* CuCmO2 [R-3m, #166], temperature: 300, grain: 50: r2SCAN+U four-phonon scattering fraction for heat-carrying modes at 300 K from the Boltzmann transport equation with r2SCAN+U 17.0 %, phonon mean free path at 50% cumulative lattice thermal conductivity at 300 K (BTE, r2SCAN+U) 13.6 nm, κL/κL,bulk for 50 nm grains at 300 K (r2SCAN+U) 67 %
* NiSiB2O6 [R-3, #148], temperature: 300: r2SCAN+U four-phonon scattering fraction for heat-carrying modes at 300 K from the Boltzmann transport equation with r2SCAN+U 3.0 %, phonon mean free path at 50% cumulative lattice thermal conductivity at 300 K (BTE, r2SCAN+U) 54.0 nm